Computed values

crystal, space group, method, result
trigonal strontium digermanide (SrGe₂), P3̄m1, PBEsol, conventional cell volume 74.37 Å³; number of formula units Z 1
tetragonal ZrIn₃, I4/mmm, OFR2, cell volume V 175.0 Å³; number of atoms in the cell 8
SrNb8O14, Pbam, HSE06, unit-cell volume (46 atoms) 559.8 Å³
monoclinic In₃GaS₄Te₂, Cm, PET-OMAD-S (machine-learned potential), volume of the unit cell 567.9 Å³; number of atoms in the cell 20